Simulation summary

AgCo2AlO4 (space group C2/m) was studied in PBEsol, where its unit cell volume (16 atoms) equals 165.8 Å³.